DFT results

r2SCAN+rVV10 gives CsReBrCl3 (Ama2) an occupation n_5p per Cs atom of 6.0, a DOS-weighted average of E − E_VBM over occupied Cs 5p states of -7.08 eV, an occupation n_5d per Re atom of 5.3, a DOS-weighted average of E − E_VBM over occupied Re 5d states of -3.10 eV, an occupation n_4p per Br atom of 5.2 and a DOS-weighted average of E − E_VBM over occupied Br 4p states of -3.16 eV.
r²SCAN predicts that Pu2AsS (R-3m, no. 166) has an occupation n_6d per Pu atom of 2.2, an occupation n_5f per Pu atom of 5.4, a centre of gravity of the occupied Pu 5f states with respect to the Fermi energy of -1.00 eV, an occupation n_4s per As atom of 1.3, a centre of gravity of the occupied As 4s states with respect to the Fermi energy of -10.41 eV and an occupation n_4p per As atom of 3.5.
r²SCAN gives Y3RuSn3 (C2/m, no. 12) an occupation n_5p per Sn atom of 2.9 and a centre of gravity of the occupied Sn 5p states with respect to the Fermi energy of -2.60 eV.
r2SCAN+rVV10 predicts that NaBi2PaS6 (R3) has an occupation n_3p per S atom of 4.6 and a DOS-weighted average of E − E_VBM over occupied S 3p states of -1.90 eV.
r2SCAN+rVV10 gives CsHgTe2 (Cccm, no. 66) an occupation n_5p per Te atom of 4.7 and a centre of gravity of the occupied Te 5p states with respect to the Fermi energy of -2.23 eV.
r2SCAN+rVV10 predicts that CsInAl2Cl8 (R-3, no. 148) has an occupation n_5p per Cs atom of 6.0, a DOS-weighted average of E − E_VBM over occupied Cs 5p states of -6.65 eV, an occupation n_5s per In atom of 2.0, a DOS-weighted average of E − E_VBM over occupied In 5s states of -1.40 eV, an occupation n_5p per In atom of 0.6 and an occupation n_3p per Al atom of 1.5.
r²SCAN gives BaPt2Ga2 (P21/c) an occupation n_5p per Ba atom of 6.0, a centre of gravity of the occupied Ba 5p states with respect to the Fermi energy of -13.82 eV, an occupation n_5d per Pt atom of 9.1, a centre of gravity of the occupied Pt 5d states with respect to the Fermi energy of -3.52 eV, an occupation n_4s per Ga atom of 1.3 and a centre of gravity of the occupied Ga 4s states with respect to the Fermi energy of -6.69 eV.
r2SCAN+rVV10 gives BaGaAs (P3m1, no. 156) an occupation n_5p per Ba atom of 5.9, a DOS-weighted average of E − E_VBM over occupied Ba 5p states of -13.72 eV, an occupation n_4s per Ga atom of 1.5, a DOS-weighted average of E − E_VBM over occupied Ga 4s states of -5.56 eV, an occupation n_4p per Ga atom of 2.2 and an occupation n_4s per As atom of 1.6.